DFT results

At the HSE06 with spin–orbit coupling level, n-type conduction in antiperovskite Ba3SnO (Pm-3m) shows a highest power factor normalised by the relaxation time at 600 K with a Seebeck coefficient of magnitude no less than 100 microvolts per K of 9.6 ×10¹⁰ W/(m K² s) and a highest power factor normalised by the relaxation time at 900 K with a Seebeck coefficient of magnitude no less than 100 microvolts per K of 25 ×10¹⁰ W/(m K² s).